At the r²SCAN+U level, pyroxene CoCaGe2O6 (at 300 K) shows a percentage ratio of third-order to harmonic forces under classical thermal sampling of 16, a 100 × τ_4ph⁻¹/τ_total⁻¹ for heat-carrying modes of 6 and a tunnelling contribution as a percentage of thermal conductivity of 10. At the r²SCAN level, wurtzite-derived Mg2SbN3 (at 600 K) shows a percentage ratio of third-order to harmonic forces under classical thermal sampling of 22, a 100 × τ_4ph⁻¹/τ_total⁻¹ for heat-carrying modes of 6 and a tunnelling contribution as a percentage of thermal conductivity of 1. At the r²SCAN level, Al4CON2 (space group I-42m, tetragonal) (at 600 K) shows a percentage ratio of third-order to harmonic forces under classical thermal sampling of 17, a 100 × τ_4ph⁻¹/τ_total⁻¹ for heat-carrying modes of 9 and a tunnelling contribution as a percentage of thermal conductivity of 2. According to r²SCAN, strontium scandium tantalum oxide (Sr2ScTaO6) (space group P21/c, monoclinic) (at 300 K) has a percentage ratio of third-order to harmonic forces under classical thermal sampling of 14, a 100 × τ_4ph⁻¹/τ_total⁻¹ for heat-carrying modes of 12 and a tunnelling contribution as a percentage of thermal conductivity of 17. At the r²SCAN level, strontium ruthenium oxide (Sr4Ru4O11) (space group P1, triclinic) (at 300 K) shows a percentage ratio of third-order to harmonic forces under classical thermal sampling of 19, a 100 × τ_4ph⁻¹/τ_total⁻¹ for heat-carrying modes of 14 and a tunnelling contribution as a percentage of thermal conductivity of 35. According to r²SCAN, chalcopyrite InCuSe2 (space group I-42d, tetragonal) (at 300 K) has a percentage ratio of third-order to harmonic forces under classical thermal sampling of 23, a 100 × τ_4ph⁻¹/τ_total⁻¹ for heat-carrying modes of 19 and a tunnelling contribution as a percentage of thermal conductivity of 2. At the r²SCAN level, strontium scandium iridium oxide (SrScIrO6) (space group P312, trigonal) (at 600 K) shows a percentage ratio of third-order to harmonic forces under classical thermal sampling of 23, a 100 × τ_4ph⁻¹/τ_total⁻¹ for heat-carrying modes of 12 and a tunnelling contribution as a percentage of thermal conductivity of 18. At the r²SCAN level, BaSbO2Cl (space group Cmcm, orthorhombic) (at 300 K) shows a percentage ratio of third-order to harmonic forces under classical thermal sampling of 16, a 100 × τ_4ph⁻¹/τ_total⁻¹ for heat-carrying modes of 7 and a tunnelling contribution as a percentage of thermal conductivity of 4. At the r²SCAN level, La3SbO3 (space group C2/m, monoclinic) (at 300 K) shows a percentage ratio of third-order to harmonic forces under classical thermal sampling of 16, a 100 × τ_4ph⁻¹/τ_total⁻¹ for heat-carrying modes of 7 and a tunnelling contribution as a percentage of thermal conductivity of 9.